Simulation summary

Crystal & Symmetry & System & Theory & Result \\
\hline
tetragonal TaNi7 & I4/mmm & - & G0W0@r2SCAN & hot-electron lifetime at 2 eV (G0W0) 6.2 fs; hot-electron inelastic mean free path at 2 eV calculated with G0W0 2.0 nm; hot-electron inelastic mean free path at 5 eV calculated with G0W0 1.1 nm; G0W0 hole lifetime at 2 eV 2.2 fs; inelastic scattering length of holes at 2 eV in the G0W0 approximation 0.4 nm \\
Os4GeSi3 & P4/mmm & start: r²SCAN & G0W0@r2SCAN & hot-electron lifetime at 2 eV (G0W0) 14.0 fs; hot-electron inelastic mean free path at 2 eV calculated with G0W0 6.2 nm; G0W0 hole lifetime at 2 eV 22.5 fs; inelastic scattering length of holes at 2 eV in the G0W0 approximation 11.3 nm; hot-electron inelastic mean free path at 5 eV calculated with G0W0 3.4 nm \\
cubic CuGe2 & Fm-3m & - & G0W0@r2SCAN & hot-electron lifetime at 2 eV (G0W0) 12.4 fs; hot-electron inelastic mean free path at 2 eV calculated with G0W0 18.0 nm; hot-electron inelastic mean free path at 5 eV calculated with G0W0 4.3 nm; G0W0 hole lifetime at 2 eV 11.3 fs; inelastic scattering length of holes at 2 eV in the G0W0 approximation 10.7 nm \\
tetragonal FePd2 & I4_1/amd & start: r²SCAN & G0W0@r2SCAN & hot-electron lifetime at 2 eV (G0W0) 2.0 fs; hot-electron inelastic mean free path at 2 eV calculated with G0W0 1.2 nm; G0W0 hole lifetime at 2 eV 4.9 fs; inelastic scattering length of holes at 2 eV in the G0W0 approximation 0.9 nm; hot-electron inelastic mean free path at 5 eV calculated with G0W0 1.4 nm; λ_maj/λ_min for electrons at 2 eV (G0W0) 28.7 \\
LiCu4Sn & F-43m & - & G0W0@r2SCAN & hot-electron lifetime at 2 eV (G0W0) 19.2 fs; hot-electron inelastic mean free path at 2 eV calculated with G0W0 11.7 nm; hot-electron inelastic mean free path at 5 eV calculated with G0W0 3.1 nm; G0W0 hole lifetime at 2 eV 8.6 fs; inelastic scattering length of holes at 2 eV in the G0W0 approximation 1.0 nm \\
hexagonal TaWC2 & P6_3/mmc & - & G0W0@r2SCAN & hot-electron lifetime at 2 eV (G0W0) 6.3 fs; hot-electron inelastic mean free path at 2 eV calculated with G0W0 2.6 nm; hot-electron inelastic mean free path at 5 eV calculated with G0W0 0.8 nm; G0W0 hole lifetime at 2 eV 17.4 fs; inelastic scattering length of holes at 2 eV in the G0W0 approximation 6.3 nm \\
IrSi2 & Fm-3m & - & G0W0@r2SCAN & hot-electron lifetime at 2 eV (G0W0) 12.2 fs; hot-electron inelastic mean free path at 2 eV calculated with G0W0 9.3 nm; hot-electron inelastic mean free path at 5 eV calculated with G0W0 2.1 nm; G0W0 hole lifetime at 2 eV 7.2 fs; inelastic scattering length of holes at 2 eV in the G0W0 approximation 4.8 nm \\
monoclinic Sc3HfN4 & C2/m & - & G0W0@r2SCAN & hot-electron lifetime at 2 eV (G0W0) 6.0 fs; hot-electron inelastic mean free path at 2 eV calculated with G0W0 4.6 nm; hot-electron inelastic mean free path at 5 eV calculated with G0W0 0.5 nm \\
tetragonal Cu4Be3Zn & P4/mmm & - & G0W0@r2SCAN & hot-electron lifetime at 2 eV (G0W0) 13.5 fs; hot-electron inelastic mean free path at 2 eV calculated with G0W0 16.6 nm; hot-electron inelastic mean free path at 5 eV calculated with G0W0 3.2 nm; G0W0 hole lifetime at 2 eV 11.7 fs; inelastic scattering length of holes at 2 eV in the G0W0 approximation 6.5 nm \\
monoclinic Po3Se4 & C2/c & start: r²SCAN & G0W0@r2SCAN & hot-electron lifetime at 2 eV (G0W0) 4.9 fs; hot-electron inelastic mean free path at 2 eV calculated with G0W0 2.0 nm; G0W0 hole lifetime at 2 eV 5.7 fs; inelastic scattering length of holes at 2 eV in the G0W0 approximation 2.9 nm; hot-electron inelastic mean free path at 5 eV calculated with G0W0 3.9 nm \\